Calculated properties

TiFeP (Pnma), (001) surface, 13.4 Å film / PBEsol+DMFT / electronic specific-heat coefficient γ: 16.110 mJ/(mol K²)
Co3CuAl4 (P2/m), +3.6% uniaxial strain along [001], other dimensions held / PBEsol+DMFT / electronic specific-heat coefficient γ: 15.096 mJ/(mol K²)
sodium titanium disulfide (NaTiS2) (P-3m1, trigonal) / PBEsol+DMFT / electronic specific-heat coefficient γ: 9.060 mJ/(mol K²)
Mg2AuRh (Fm-3m, cubic), keeping the Mg2AuAg lattice / PBEsol+DMFT / electronic specific-heat coefficient γ: 5.964 mJ/(mol K²)